First-principles data

[r2SCAN] Ta5Nb4Ir [P4/mmm]: average QTAIM atomic volume of Ta = 17.5 Å^3, average QTAIM atomic volume of Nb = 16.9 Å^3, average QTAIM atomic volume of Ir = 21.1 Å^3
[r²SCAN+U] Cr3Nb6O11 [P-3m1]: average QTAIM atomic volume of Cr = 10.8 Å^3, average QTAIM atomic volume of Nb = 12.1 Å^3, average QTAIM atomic volume of O = 12.4 Å^3
[r2SCAN] Ru2VIn [P4/mmm]: average QTAIM atomic volume of Ru = 17.6 Å^3, average QTAIM atomic volume of V = 9.1 Å^3, average QTAIM atomic volume of In = 15.2 Å^3
[r2SCAN] Hf2ZrRu5B2 [P4/mbm]: average QTAIM atomic volume of Hf = 12.7 Å^3, average QTAIM atomic volume of Zr = 12.2 Å^3, average QTAIM atomic volume of Ru = 17.3 Å^3, average QTAIM atomic volume of B = 7.8 Å^3
[r²SCAN+rVV10] K7O2Br3 [I4/mmm]: average QTAIM atomic volume of K = 22.1 Å^3, average QTAIM atomic volume of O = 20.1 Å^3, average QTAIM atomic volume of Br = 49.1 Å^3
[r2SCAN] MgAl2Si6O16 [P1]: average QTAIM atomic volume of Mg = 5.6 Å^3, average QTAIM atomic volume of Al = 3.5 Å^3, average QTAIM atomic volume of Si = 2.8 Å^3, average QTAIM atomic volume of O = 19.1 Å^3
[r2SCAN] Ba3Mg7Ag4 [C2/m]: average QTAIM atomic volume of Ba = 30.0 Å^3, average QTAIM atomic volume of Mg = 15.6 Å^3, average QTAIM atomic volume of Ag = 46.3 Å^3
[r²SCAN+U] yttrium iron borate [P3121]: average QTAIM atomic volume of Y = 12.6 Å^3, average QTAIM atomic volume of Fe = 7.6 Å^3, average QTAIM atomic volume of B = 1.5 Å^3, average QTAIM atomic volume of O = 13.1 Å^3
[r2SCAN] calcium iridate [P6322]: average QTAIM atomic volume of Ca = 12.0 Å^3, average QTAIM atomic volume of Ir = 12.5 Å^3, average QTAIM atomic volume of O = 14.3 Å^3
[r²SCAN+rVV10] C13H13NO4 [C2]: average QTAIM atomic volume of C = 9.9 Å^3, average QTAIM atomic volume of H = 6.6 Å^3, average QTAIM atomic volume of O = 16.3 Å^3, average QTAIM atomic volume of N = 6.5 Å^3
[r2SCAN] Zr2Ru3Si4 [C2/c]: average QTAIM atomic volume of Zr = 13.5 Å^3, average QTAIM atomic volume of Ru = 17.8 Å^3, average QTAIM atomic volume of Si = 13.3 Å^3
[r2SCAN] La3Co4Si4 [I-43m]: average QTAIM atomic volume of La = 21.1 Å^3, average QTAIM atomic volume of Co = 14.1 Å^3, average QTAIM atomic volume of Si = 18.9 Å^3
[r2SCAN] K4SnAs2F14 [P-1]: average QTAIM atomic volume of K = 18.9 Å^3, average QTAIM atomic volume of Sn = 9.3 Å^3, average QTAIM atomic volume of As = 16.0 Å^3, average QTAIM atomic volume of F = 15.4 Å^3
[r2SCAN] InTaS2 [P-6m2]: average QTAIM atomic volume of In = 27.0 Å^3, average QTAIM atomic volume of Ta = 12.9 Å^3, average QTAIM atomic volume of S = 21.9 Å^3
[r²SCAN+U] SrYCoO4 [P1]: average QTAIM atomic volume of Sr = 15.0 Å^3, average QTAIM atomic volume of Y = 12.7 Å^3, average QTAIM atomic volume of Co = 7.0 Å^3, average QTAIM atomic volume of O = 12.1 Å^3
[r²SCAN+rVV10] FrPaBr6 [R-3m]: average QTAIM atomic volume of Fr = 49.1 Å^3, average QTAIM atomic volume of Pa = 18.8 Å^3, average QTAIM atomic volume of Br = 40.9 Å^3
[r2SCAN] Mn2Ni3Pt2 [C2/m]: average QTAIM atomic volume of Mn = 10.2 Å^3, average QTAIM atomic volume of Ni = 11.2 Å^3, average QTAIM atomic volume of Pt = 18.1 Å^3
[r2SCAN] ZnO [F-43m]: average QTAIM atomic volume of Zn = 10.5 Å^3, average QTAIM atomic volume of O = 13.1 Å^3
[r2SCAN] YHfIrO6 [P-31c]: average QTAIM atomic volume of Y = 12.8 Å^3, average QTAIM atomic volume of Hf = 10.0 Å^3, average QTAIM atomic volume of Ir = 11.3 Å^3, average QTAIM atomic volume of O = 13.8 Å^3
[r2SCAN] Pt3Cu2 [P-3m1]: average QTAIM atomic volume of Pt = 16.2 Å^3, average QTAIM atomic volume of Cu = 10.8 Å^3
[r²SCAN+rVV10] K4U3S10 [I4mm]: average QTAIM atomic volume of K = 22.8 Å^3, average QTAIM atomic volume of U = 17.8 Å^3, average QTAIM atomic volume of S = 33.4 Å^3
[r²SCAN+rVV10] Rb3Ce2PaTe6 [C2/m]: average QTAIM atomic volume of Rb = 30.0 Å^3, average QTAIM atomic volume of Ce = 23.6 Å^3, average QTAIM atomic volume of Pa = 24.8 Å^3, average QTAIM atomic volume of Te = 51.8 Å^3
[r2SCAN] CrV2Te4 [C2/m]: average QTAIM atomic volume of Cr = 13.0 Å^3, average QTAIM atomic volume of V = 12.3 Å^3, average QTAIM atomic volume of Te = 33.7 Å^3
[r²SCAN+rVV10] Ba4OS3 [Pmm2]: average QTAIM atomic volume of Ba = 27.7 Å^3, average QTAIM atomic volume of O = 22.7 Å^3, average QTAIM atomic volume of S = 35.9 Å^3